Calculated properties

YAl2Si2 in P-3m1, (10-10) surface, ending in half a plane of Y over AlSi; DFT (r2SCAN); electron work function 3.14 eV
Ag1 F2 Ni1 in R-3m; r2SCAN+U+rVV10; L* value 82; CIELAB a* (+ red, − green) -14; color parameter b* 50; C* (CIELAB color) 52
Al2 Cu1 La1 Rh1 in P4/nmm; DFT (r2SCAN); spectral width of the hyperbolic regime 0.00 eV; mean ε2 over 800–2500 nm (interband only, no Drude term) 39
Ga3 Sn2 Y3 Zn1 in P-62m; DFT (r2SCAN); L* value 80; CIELAB a* (+ red, − green) 1; color parameter b* -2; C* (CIELAB color) 3
Co1 Mg1 Sc3 in P21/m; DFT (r2SCAN); elastic stiffness C44 34.7 GPa; elastic stiffness C55 15.2 GPa; elastic stiffness C66 14.6 GPa; elastic stiffness C15 8.5 GPa; elastic stiffness C25 -7.7 GPa; elastic stiffness C35 -5.1 GPa
melt-quenched amorphous SiTaON (33.9 at.% Si, 2.9 at.% Ta, 39.2 at.% O and 24 at.% N); hybrid DFT (HSE06) (remark: a learned potential made the glass); computed electronic gap counting tail states 3.314 eV
Al5 Co1 Hf1 in P4/mmm, V_Hf× center, calculated in a cell of 28 atoms; rSCAN; D(E) averaged from about 0.4 eV below to about 0.4 eV above EF 0.313 states/eV per atom
MgIn2Se2S2 in R-3m; r2SCAN+rVV10 and r2SCAN; vibrational frequency with the highest IR intensity 251 cm-1; integrated intensity of the strongest infrared absorption band 820 km/mol; sum of IR intensities 1929 km/mol; max. polar LO freq. 398 cm-1